{"formula": "orthorhombic BaPtInSn2", "sg": "Imm2, No. 44", "case": "(001) in-plane biaxial strain of +1.6%, no out-of-plane cell relaxation", "xc": "DFT (r2SCAN)", "lowest optical phonon frequency at Γ (imaginary shown as negative) [cm⁻¹]": 47.07}
{"formula": "tetragonal AlLa2Y", "sg": "P4mm, No. 99", "xc": "DFT (PBEsol)", "lowest optical phonon frequency at Γ (imaginary shown as negative) [cm⁻¹]": 64.75}
{"formula": "AgInSb", "sg": "R3m", "xc": "PET-OMAD-S (machine-learned potential)", "lowest optical phonon frequency at Γ (imaginary shown as negative) [cm⁻¹]": 47.40}
{"formula": "cubic Sn4BN3", "sg": "Pm-3m, No. 221", "xc": "PET-OMAD-S (machine-learned potential)", "lowest optical phonon frequency at Γ (imaginary shown as negative) [cm⁻¹]": 87.91}
{"formula": "tetragonal Ta3Ag2", "sg": "I4/mmm, No. 139", "xc": "EAM (force field)", "remark": "doubtful: it relaxed to a cell whose proportions differ from the given one's by over 8%", "lowest optical phonon frequency at Γ (imaginary shown as negative) [cm⁻¹]": 85.30}
{"formula": "omega-phase niobium", "xc": "DFT-LDA", "lowest optical phonon frequency at Γ (imaginary shown as negative) [cm⁻¹]": -179.4}
{"formula": "tetragonal YV2Ga2", "sg": "I4/mmm, No. 139", "case": "at a pressure of 20 GPa", "xc": "PET-OMat-S (machine-learned potential)", "lowest optical phonon frequency at Γ (imaginary shown as negative) [cm⁻¹]": 171.2}
{"formula": "tetragonal TiNbSn2As2", "sg": "P4mm, No. 99", "xc": "SevenNet-0 (machine-learned potential)", "lowest optical phonon frequency at Γ (imaginary shown as negative) [cm⁻¹]": 58.40}
{"formula": "PdGe2", "sg": "Pnnm", "xc": "HSE12s", "lowest optical phonon frequency at Γ (imaginary shown as negative) [cm⁻¹]": 55.00}
{"formula": "MgCd2ZnSO3", "sg": "Pm", "case": "+0.8% uniaxial strain along [010]", "xc": "SevenNet-0 (machine-learned potential)", "lowest optical phonon frequency at Γ (imaginary shown as negative) [cm⁻¹]": 59.73}
{"formula": "tetragonal Sr2HfSe4", "sg": "I4/mmm, No. 139", "case": "constrained to the Ba2HfSe4 lattice", "xc": "DFT (PBEsol)", "lowest optical phonon frequency at Γ (imaginary shown as negative) [cm⁻¹]": -47.76}
{"formula": "rhombohedral NaSc2BiO6", "sg": "R3, No. 146", "case": "at a pressure of 8 GPa", "xc": "DFT (r2SCAN)", "lowest optical phonon frequency at Γ (imaginary shown as negative) [cm⁻¹]": 163.4, "orientationally averaged electronic relative permittivity ε_r,∞": 4.425, "static refractive index n(0) averaged over directions": 2.104, "extraordinary minus ordinary refractive index": -0.082}
{"formula": "L12 AgCu3", "sg": "Pm-3m, No. 221", "xc": "EAM (force field)", "lowest optical phonon frequency at Γ (imaginary shown as negative) [cm⁻¹]": 128.4}
{"formula": "D03 triiron silicide", "case": "uniaxial strain ε = -1.6% along [001]", "xc": "HISS", "remark": "doubtful", "lowest optical phonon frequency at Γ (imaginary shown as negative) [cm⁻¹]": 73.06}
{"formula": "KTlS5", "sg": "Cm", "case": "on the lattice of RbTlS5", "xc": "DFT (PBEsol)", "lowest optical phonon frequency at Γ (imaginary shown as negative) [cm⁻¹]": 40.50, "orientationally averaged electronic relative permittivity ε_r,∞": 5.772, "static refractive index n(0) averaged over directions": 2.403}
{"formula": "rhombohedral Ba2HfBiO6", "sg": "R-3, No. 148", "xc": "SevenNet-l3i5 (machine-learned potential)", "lowest optical phonon frequency at Γ (imaginary shown as negative) [cm⁻¹]": 21.72}
{"formula": "tetragonal Mg2ScCu3", "sg": "P4/mmm, No. 123", "case": "constrained to the Mg2ScPd3 lattice", "xc": "DFT (r2SCAN)", "lowest optical phonon frequency at Γ (imaginary shown as negative) [cm⁻¹]": 86.88}
{"formula": "tetragonal Mg2BeZnSe4", "sg": "I-42m, No. 121", "xc": "DFT (r2SCAN)", "lowest optical phonon frequency at Γ (imaginary shown as negative) [cm⁻¹]": 85.00}
{"formula": "TaRu5Si4", "sg": "P4/mmm", "xc": "hybrid DFT (HSE06)", "remark": "doubtful", "lowest optical phonon frequency at Γ (imaginary shown as negative) [cm⁻¹]": -51.77}
{"formula": "trigonal AcScTeO6", "sg": "P312, No. 149", "case": "uniaxial strain ε = +2% along [0001]", "xc": "MACE-MPA-0+D3(BJ) (machine-learned potential)", "lowest optical phonon frequency at Γ (imaginary shown as negative) [cm⁻¹]": 101.3}
{"formula": "rhombohedral AuRhTe2", "sg": "R-3m, No. 166", "xc": "MACE-MPA-0 (machine-learned potential)", "lowest optical phonon frequency at Γ (imaginary shown as negative) [cm⁻¹]": 45.61}
{"formula": "orthorhombic Sc5Al3N8", "sg": "Pmmm, No. 47", "xc": "PET-OMAD-S (machine-learned potential)", "lowest optical phonon frequency at Γ (imaginary shown as negative) [cm⁻¹]": 140.2}
{"formula": "MnFeNiGa", "sg": "F-43m", "case": "at 10 GPa", "xc": "MACE-MPA-0 (machine-learned potential)", "lowest optical phonon frequency at Γ (imaginary shown as negative) [cm⁻¹]": 228.8}
{"formula": "epsilon-triiron nitride", "xc": "DFT (r2SCAN)", "lowest optical phonon frequency at Γ (imaginary shown as negative) [cm⁻¹]": 82.13}